First-principles data

RbFe(CO3)2 [R-3] | r2SCAN+U | conventional cell volume (hexagonal axes) 392.1 Å³ | number of atoms in the cell 30
In2Hf2O7 [C2/m] | vdW-DF2 | conventional cell volume 360.8 Å³ | number of formula units Z 2
B2 ScPt [Pm-3m] | r²SCAN | conventional cell volume (2 atoms) 35.44 Å³ | volume per atom 17.72 Å³
La4O4TeS [Cmmm] | PET-OMAD-S (machine-learned potential) | conventional cell volume 406.6 Å³ | number of formula units Z 2 | volume per atom 20.33 Å³